Computed values

Sc4CoGe8 (Pmm2); r²SCAN, from the optical spectrum; free-carrier plasma frequency ω_p: 3.78 eV